Simulation summary

* CsRh₄Zn₂As₂ (space group P4/mmm): r2SCAN volume of the unit cell (9 atoms) 174.2 Å³, volume per atom 19.35 Å³
* PbZrO3 (space group I4/m): PBE volume of the conventional unit cell 714.5 Å³, number of formula units Z 8
* VMoC (space group I-4m2): PET-OMat-S (machine-learned potential) conventional cell volume 143.6 Å³, number of atoms in the cell 12, volume per atom 11.97 Å³
* chromium(II) selenide (CrSe) (space group P6₃/mmc): TM cell volume V 71.48 Å³, number of formula units Z 2
* Li₂PbGeS₄ (space group I-42m): HSE06+D3 conventional cell volume 314.6 Å³, number of formula units Z 2
* Hg₂Ag₃ (space group C2/m): PBEsol unit cell volume (10 atoms) 183.0 Å³
* Co₂FeAl (space group Cmcm): EAM (force field) unit-cell volume 389.1 Å³, number of atoms in the cell 32
* MoFe₃ (space group Pmmn): EAM (force field) (remark: doubtful: it relaxed to a cell whose proportions differ from the given one's by over 8%) unit cell volume 98.73 Å³, number of atoms in the cell 8
* Ga₄AlBP₆ (space group P3m1): SCAN cell volume V 228.8 Å³, number of formula units Z 1
* LiNbO₂F₂ (space group P2₁/c): r2SCAN+rVV10 cell volume (24 atoms) 265.4 Å³
* RuNiGeSi (space group P4mm): PBEsol unit-cell volume (Z = 1) 49.49 Å³, volume per atom 12.37 Å³
* Au2SiSe3 (space group Cc): r2SCAN volume of the conventional unit cell 600.7 Å³, number of formula units Z 4
* Ge₃O₅ (space group Pmmn): r2SCAN unit cell volume (Z = 2) 216.0 Å³, volume per atom 13.50 Å³
* C40 titanium disilicide: HSE06 cell volume (9 atoms) 125.0 Å³
* Zr₇Pd₁₆TlGa₈ (space group Fm-3m): PBEsol volume of the unit cell 2074 Å³, number of formula units Z 4
* LaCu₃O₄ (space group Pm-3n): r2SCAN+U conventional cell volume 191.4 Å³, number of atoms in the cell 16
* AuCoIn (space group P6₃/mmc): PBEsol volume of the conventional unit cell 93.97 Å³, number of formula units Z 2
* CaHfBr₆ (space group Pmma): rVV10 volume of the conventional unit cell (16 atoms) 442.0 Å³, volume per atom 27.63 Å³
* ordered RbMgBr₁.₅I₁.₅ (space group P-6m2): BLYP+D3 unit cell volume (10 atoms) 374.9 Å³
* trigonal tellurium (space group P3₁21): PET-MAD-S 1.6 (machine-learned potential) unit cell volume 109.6 Å³, number of atoms in the cell 3
* zircon-type hafnium silicate: LDA volume of the conventional unit cell 249.9 Å³, number of atoms in the cell 24
* BaYF₅ (space group P4/mmm): PET-MAD-S 1.6 (machine-learned potential) volume of the conventional unit cell 98.75 Å³, number of atoms in the cell 7
* SiN3Cl (space group P21/m): r2SCAN conventional cell volume 193.7 Å³, number of formula units Z 2, volume per atom 19.37 Å³
* IrCu₂Al (space group F-43m): HSE06 volume of the unit cell (16 atoms) 206.4 Å³
* Pd3Au (space group Cmmm): CHGNet 0.3.0 (machine-learned potential) volume of the conventional unit cell 128.3 Å³, number of atoms in the cell 8
* C₆H₁₀Cl₄N₄Pd (space group P-1): rVV10 unit cell volume (Z = 1) 309.3 Å³
* Na₂LiI₂Br (space group Cmc2₁): r2SCAN+rVV10 volume of the unit cell (Z = 4) 719.3 Å³
* MoSi2-type Au2Al (space group I4/mmm): r2SCAN unit cell volume (6 atoms) 98.19 Å³
* Ge₆SiO₈ (space group F-43m): r2SCAN volume of the unit cell 964.2 Å³, number of atoms in the cell 60
* Cs₂PdSb₂ (space group Cmcm): PBE conventional cell volume (Z = 4) 823.6 Å³
* manganese distannide (MnSn₂) (space group I4/mcm): rVV10 unit cell volume 244.4 Å³, number of formula units Z 4
* GeSiAs2O (space group Cc): MACE-MPA-0 (machine-learned potential) volume of the conventional unit cell (Z = 4) 436.6 Å³, volume per atom 21.83 Å³